DFT results

compound & space group & functional & result \\
\hline
K₂AgOI & No. 123 & GGA-PBEsol & unit cell volume (Z = 1) 129.0 Å³ \\
nickel disilicide (NiSi₂) & No. 225 & GGA-PBEsol & unit cell volume (12 atoms) 157.5 Å³ \\
NbWB & Cmcm & GGA-PBEsol & unit cell volume (Z = 4) 152.5 Å³; volume per atom 12.71 Å³ \\
Ca₂FeO₃ & No. 164 & HSE & unit cell volume 74.15 Å³; number of formula units Z 1 \\
Ir4Sn7Pb & P-43m & GGA-PBEsol & unit cell volume (Z = 1) 259.7 Å³ \\
CaPd₅C₃ & No. 2 & r²SCAN & unit cell volume (72 atoms) 997.9 Å³ \\
NiSeS & No. 198 & LDA & unit cell volume (12 atoms) 177.4 Å³ \\
Ta₄AlC₃ & No. 194 & r²SCAN & unit cell volume (16 atoms) 204.5 Å³ \\